Calculated properties

1. Au3 Mg1 (space group P6_3/mmc, #194): r²SCAN volume-normalised absorption cross-section of a small spherical particle in water over 400–700 nm 26 μm²/μm³, volume-normalised absorption cross-section of a small spherical particle in water over 700–1350 nm 1.4 μm²/μm³
2. TlCrTe2 (space group P-3m1): r2SCAN+rVV10 first-neighbor distance r(Cr–Te) 2.77 Å, first-neighbor distance r(Tl–Te) 3.43 Å
3. As1 Cu3 Te4 (space group Pmn2_1, #31): r2SCAN+rVV10 5s-projected electron count per Te site in the occupied bands 1.8, normalized first moment of the occupied Te 5s projected density of states about E_F -11.73 eV, 5p-projected electron count per Te site in the occupied bands 4.4, normalized first moment of the occupied Te 5p projected density of states about E_F -3.41 eV
4. ferroelectric LiNbO3 (space group R3c, #161), substitutional copper on the niobium site: HSE06 (remark: further charges may be stable) emission bandwidth at 300 K for electron capture by a center of charge -2 0.68 eV
5. CaAuGe (space group Pnma): r²SCAN formation energy per atom -0.8 eV per atom
6. 1T-PdTe2, substitutional calcium on the palladium site, 1 out of 9: mBEEF (remark: doubtful: it includes the strain energy of another functional's geometry) energy of substitution 0.2 eV
7. CuSeO4·5H2O (space group P-1, #2): r2SCAN+rVV10 shifted to the HSE06 gap threshold energy for direct absorption of 1 per micrometer 4.67 eV, calculated absorption threshold measured from the band-gap energy 0.04 eV, threshold energy for direct absorption of 10 per micrometer 6.90 eV, optical absorption coefficient for vertical transitions at a wavelength of 589 nm 0.00 per μm, ideal solar cell efficiency for a 0.5 μm thick absorber with direct absorption only 0.0 %
8. Ba2 Bi1 Fe1 Se5 (space group Pnma, #62): r2SCAN+rVV10 electron effective mass m* 3.90 m_e
9. C2 Ga2 Mn1 Ta3 (space group P3m1, #156): r2SCAN with spin–orbit coupling magnetocrystalline anisotropy constant 0.31 MJ/m³, magnetocrystalline anisotropy (MCA) 0.21 meV per magnetic atom, μ₀H_a 2.5 T, dimensionless magnetic hardness (κ) 1.97, upper bound on (BH)_max 20 kJ/m³, spin magnetization μ₀M 0.32 T
10. cubic Laves phase EuPt2: r²SCAN (remark: without LO-TO splitting) highest Γ-point phonon frequency 206 cm^-1
11. Cu2 F8 Ni1 (space group P2_1/c, #14): r2SCAN+U hole eff. mass (b direction) 2.0 m_e, m_h at 13° to [100] 9.8 m_e, hole effective mass at 13° from the c* axis 44 m_e
12. C3 La1 Sc1 W2 (space group Cm, #8): r²SCAN ρλ along the worst axis 53.4 ×10⁻¹⁶ Ω m²
13. Ba4 Fe3 Se10 (space group P2_1/c, #14): r2SCAN+rVV10 ΔE to next VB (same spin) 0.00 eV
14. trigonal strontium metaantimonate (11-20)/cubic perovskite strontium manganite (111) heterojunction: r2SCAN+rVV10 with HSE06 band edges valence-band offset (SrSb2O6 minus SrMnO3) -1.05 eV, conduction-band offset (SrSb2O6 minus SrMnO3) 1.85 eV
15. KPH2S4 (space group I222): r2SCAN shifted to the HSE06 gap static refractive index n(0) 2.13, electronic dielectric constant 4.53, real refractive index (589 nm) 2.21, birefringence in the long-wavelength limit 0.336, Δn(589 nm) 0.388, Abbe number 19
16. Al1 P1 (space group P4_2/mnm, #136): r²SCAN electron density-of-states effective mass 1.0 m_e, 300 K effective density of conduction-band states N_C 2.5e+19 per cm³, splitting between the lowest and second-lowest conduction bands 0.00 eV, hole effective mass 0.57 m_e, hole density-of-states effective mass 1.6 m_e, N_V (300 K) 5.2e+19 per cm³
17. Mo4 Nb5 Zn1 (space group P4/mmm, #123): r²SCAN bulk elastic modulus 208 GPa
18. silicon impurity on the gallium site at the ErAs(001)-on-GaAs(001) interface, arsenic-terminated, areal density 1.56 × 10¹⁴ cm⁻²: r²SCAN (remark: a nearly equal site gives another shift; the Fermi level reaches a band edge; a lone dopant may differ; an idealized interface; this method failed its lab check on Si and Ge) Φ_Bn 0.48 eV, φ_B,p 0.48 eV
19. tetragonal tin(100)/tetragonal titanium trialuminide (001) junction, fit 3: r2SCAN+rVV10 work per unit area to separate the interface into two free surfaces 2.38 J/m^2, shortest interatomic distance across the interface 2.75 Å, junction contact potential -0.241 eV
20. Co1 Ir2 Rh1 (space group C2/m, #12): r²SCAN formation energy per atom 0.0 eV per atom
21. Cd1 Cu2 Se4 Si1 (space group Pmn2_1, #31): r²SCAN hole effective mass along a 0.40 m_e, m_h* along c 1.8 m_e, hole eff. mass (b direction) 1.9 m_e
22. Hf1 Te10 Ti4 (space group P-3m1, #164): r2SCAN+rVV10 shear modulus 20.7 GPa, tensile modulus 50.6 GPa, negative ratio of transverse to axial strain 0.22, mass density 6.52 g/cm^3, bulk modulus 27.9 GPa, universal anisotropy index (5G_V/G_R + K_V/K_R − 6) 1.2
23. Nb2AlC MAX phase (space group P63/mmc), (0001) surface, slab: large: r²SCAN fluorine adsorption energy calculated with the r²SCAN functional -2.22 eV
24. Hg1 In2 Se2 (space group P-6m2, #187): HSE06 calculated minimum direct band gap 1.28 eV, bandgap calculated with spin–orbit coupling (SOC) 1.24 eV
25. YMn2Al2B (space group P4/mmm): r²SCAN (remark: the magnetic order is undecided) magnetic moment 0.0 μB per atom
26. CoNi3Be4 (space group Im-3m): r²SCAN mass density 6.55 g/cm^3, energy relative to the most stable decomposition products -7 meV atom⁻¹, cohesive energy (E_coh) 4.67 eV per atom, density of states at the Fermi level 0.14 per eV per atom
27. C6 Co1 Mn22 (space group Fm-3m, #225): r²SCAN Mn-3d N(E_F) per eV per Mn atom 0.56, Co-3d N(E_F) per eV per Co atom 0.52, C-2p N(E_F) per eV per C atom 0.097
28. C10 F14 N1 Na1 (space group P-1, #2): r2SCAN+rVV10 elastic stiffness C45 1.3 GPa, elastic stiffness C46 0.2 GPa, elastic stiffness C56 1.8 GPa
29. Ag1 Sc6 Te2 (space group P-62m, #189): r²SCAN bulk elastic modulus 75 GPa
30. Ga2 Se1 Si1 (space group I-42d, #122), silicon monovacancy: r2SCAN with HSE06 band edges (remark: further charges may be stable) emission bandwidth at 300 K for electron capture by a center of charge -1 0.26 eV
31. Al1 C2 Hf1 Ta2 (space group P6_3/mmc, #194): r²SCAN mean net atomic charge of Hf from Bader analysis 1.94 e, mean net atomic charge of Ta from Bader analysis 1.10 e, mean net atomic charge of Al from Bader analysis -0.13 e, mean net atomic charge of C from Bader analysis -2.01 e
32. layered hexagonal MgMoN2(0001)/trigonal SrMg2Bi2(0001) heterojunction: r2SCAN+rVV10 with HSE06 band edges valence-band offset (MgMoN2 minus SrMg2Bi2) 0.224 eV, conduction-band offset (MgMoN2 minus SrMg2Bi2) 0.938 eV